DFT results

| Formula | Space group | System | Theory | Isomer shift against NpAl2 (Np) [mm/s] |
|---|---|---|---|---|
| NpBa2I8 | C2/m, monoclinic | 237Np Mössbauer effect | DFT (r2SCAN) | 3 |